Computed values

a-Cu67Co22P11 | r²SCAN (remark: a learned potential made the glass; the alloy has partly unmixed; some cells are partly ordered) | harmonic phonon specific heat at 500 K: 0.412 J/(g K) | harmonic phonon specific heat at 600 K: 0.415 J/(g K)
film of Ta (110) on CaF2 (110) | r²SCAN+rVV10 | interfacial spacing d: 2.39 Å
hexagonal CeAgGe (space group P6_3mc, no. 186) | r²SCAN | mean Bader atomic volume of cerium: 21.8 Å³ | mean Bader atomic volume of silver: 22.5 Å³ | mean Bader atomic volume of germanium: 25.1 Å³
rhombohedral Zr3NbC2N2 (space group R-3m, no. 166) | r²SCAN | product of resistivity and electron mean free path along the least favourable axis: 11.7 ×10⁻¹⁶ Ω m²
LaIr (space group P63/mmc) | optB86b-vdW | density ρ: 11.08 g/cm3 | decomposition energy (negative if stable): 6 meV atom⁻¹ | density of states at the Fermi energy: 0.37 per eV per atom
SmBi2O4Cl (space group P4/mmm) | r²SCAN (remark: 4f levels left out) | calculated bandgap energy: 1.78 eV
SrAl2Se2S2 (space group Cccm) | r²SCAN+rVV10 | Vzz at the Sr nucleus: 3.18 ×10²¹ V/m² | (Vxx − Vyy)/Vzz at the Sr site: 0.33 | magnitude of e²qQ/h at the Sr site: 23.4 MHz | highest Sr NQR frequency: 3.87 MHz | Vzz at the Al nucleus: -1.15 ×10²¹ V/m² | (Vxx − Vyy)/Vzz at the Al site: 0.29
trigonal RbAgPtF6 (space group P312, no. 149) | r²SCAN | formation energy per atom: -1.89 eV per atom
tetragonal Zn5TeSe4 (space group I-4m2, no. 119) | HSE06 | calculated bandgap energy: 1.99 eV
cubic Ca6ZrO8 (space group Fm-3m, no. 225) | r²SCAN | ion-clamped dielectric constant: 3.42 | ionic dielectric constant: 9.39 | real part of the refractive index: 1.85 | refractive index anisotropy (Δn): 0.000 | optical reflectivity at photon energies below Eg: 0.089 | electronic contribution to the polarizability: 23.2 Å³ per formula unit
RbLiNa2SeS (space group Imm2) | r²SCAN+SOC | calculated bandgap energy: 2.37 eV
CsLaSnSe3 (space group P21/m) | HSE06 | calculated Eg^dir: 1.58 eV | calculated band gap including spin-orbit coupling: 1.48 eV | calculated Eg^dir (with SOC): 1.54 eV
monolayer WSi2N4 on Cu3Au(111) | r²SCAN+rVV10 | rigid work of separation: 0.439 J m⁻² | height of the monolayer above the substrate surface: 3.222 Å | contact work function: 5.034 eV | vacuum-level shift ΔE_vac upon sheet adsorption: -0.807 eV
C15 LaNi2 (space group Fd-3m) | AM05+SOC | DOS near EF (about ±0.2 eV): 0.591 states/eV per atom
monoclinic Be2Si2As3P (space group C2, no. 5), T = 600 K | r²SCAN | 50% thermal conductivity accumulation frequency: 79 1/cm | 90% thermal conductivity accumulation frequency: 139 1/cm
Sn2O3 (space group R-3), interstitial H | r²SCAN+rVV10 with HSE06 band edges | ZPL of the conduction-band-to-defect transition (initial charge state 0): 1.78 eV | dFC (electron capture, initial charge state 0): 0.79 eV | average phonon energy for electron capture in charge state 0: 33 meV | lower bound on the HR factor for electron capture at charge 0: 23.6 | configuration-coordinate crossing-point barrier for electron capture by the 0 charge state: 0.31 eV | vertical emission energy for radiative electron capture by the 0 state: 0.99 eV